crystal, space group, method, result
BaMn2As2, I4/mmm, r2SCAN meta-GGA, conventional cell volume 233.7 Å³; number of atoms in the cell 10; volume per atom 23.37 Å³
Fe2Sb, P4/nmm, DFT (PBEsol), unit cell volume 90.37 Å³; number of atoms in the cell 6